Calculations on ilmenite NaBiO$_3$ with r2SCAN+rVV10 yield a cohesive energy E$_{coh}$ of 3.77 eV/atom.
With r2SCAN meta-GGA, we obtain for CeNi2Al3 in P6/mmm a cohesive energy E$_{coh}$ of 4.63 eV/atom.
Calculations on zircon LuVO$_4$ with r2SCAN meta-GGA yield a cohesive energy E$_{coh}$ of 6.64 eV/atom.
With r2SCAN+rVV10, we obtain for scheelite-type SrMoO4 in I41/a a cohesive energy E$_{coh}$ of 6.03 eV/atom.
Calculations on KEuGeS$_4$ in P2$_1$ with r2SCAN meta-GGA yield a cohesive energy E$_{coh}$ of 3.98 eV/atom.
Calculations on NaBH$_4$ in P4$_2$/nmc with r2SCAN meta-GGA yield a cohesive energy E$_{coh}$ of 3.15 eV/atom.
Calculations on Mg$_2$Cu in Fddd with r2SCAN meta-GGA yield a cohesive energy E$_{coh}$ of 2.54 eV/atom.